DFT results

compound & space group & method & heat of formation with spin-orbit effects included [eV/atom] & density of states at the Fermi level with spin-orbit coupling [per eV per atom] \\
\hline
orthorhombic CsAuCmTe$_3$ & No. 63 & r2SCAN+rVV10 & -1.039 & 0.43 \\
monoclinic Ra$_5$CmO$_6$ & No. 12 & DFT (r2SCAN) & -2.584 & 0.19 \\